pyrite-type GeN2 in Pa-3, -2% uniaxial strain along [111]
functional: DFT (LDA)
remark: doubtful
mean electron mass: 0.49 electron masses

SnAg2Te2 in C2/c, #15
functional: r2SCAN+rVV10
mean electron mass: 0.22 electron masses

Y3RbF10 in P63mc, #186
functional: DFT (r2SCAN)
mean electron mass: 1.20 electron masses

H2SO5 in Pbca, #61
functional: r2SCAN+rVV10
mean electron mass: 2.20 electron masses

ordered K1.5Na0.5MgSn in Pm, #6
functional: DFT (r2SCAN)
mean electron mass: 0.39 electron masses

Ag2AsGaO4 in P-3m1, #164
functional: WC
mean electron mass: 0.46 electron masses

AlSiO3 in P-31m, #162, +2% axial strain along [1-100] at fixed cross-section
functional: DFT (PBEsol)
remark: doubtful
mean electron mass: 0.46 electron masses

TlGeGaF6 in P3, #143
functional: TASK
mean electron mass: 1.11 electron masses